First-principles data

HSE predicts that Hf3Rh6Zn2Ga (No. 71) has a unit cell volume of 363.9 Å³ and a number of atoms in the cell of 24.
LDA+U predicts that CdTaSbO6 (No. 216) has a volume of the unit cell of 470.1 Å³, a number of atoms in the cell of 36 and a volume per atom of 13.06 Å³.
GGA-PBEsol predicts that Cs2Na2SIBr (No. 107) has a cell volume V of 540.1 Å³, a number of atoms in the cell of 14 and a volume per atom of 38.58 Å³.
GGA-PBEsol predicts that IrNi3 (No. 12) has a volume of the conventional unit cell (Z = 2) of 91.59 Å³.
HSE gives Ga4AlBN6 (No. 156) a volume of the conventional unit cell of 123.5 Å³, a number of atoms in the cell of 12 and a volume per atom of 10.29 Å³.
PET-OMat-S (machine-learned potential) gives Nb5Ag3 (No. 12) a volume of the conventional unit cell of 291.1 Å³ and a number of formula units Z of 2.
rev-vdW-DF2 gives BiNbTe4 (No. 11) a unit-cell volume of 376.3 Å³, a number of formula units Z of 2 and a volume per atom of 31.36 Å³.
GGA-PBEsol predicts that CoCuSn2 (P-3m1) has a unit-cell volume (Z = 1) of 69.12 Å³ and a volume per atom of 17.28 Å³.
rigid-ion Morse (force field) predicts that α-LiAlO2 (No. 166) has a unit cell volume (hexagonal axes, 12 atoms) of 95.34 Å³ and a volume per atom of 7.945 Å³.
r²SCAN predicts that CuCrP2Se6 (No. 5) has a unit cell volume (20 atoms) of 466.6 Å³.
HSE predicts that Y2VFeO2Se4 (C2/m) (remark: doubtful) has a volume of the unit cell (Z = 2) of 341.9 Å³ and a volume per atom of 17.09 Å³.
GGA-PBEsol gives Cd2Al3InSe8 (No. 5) a cell volume (28 atoms) of 725.2 Å³.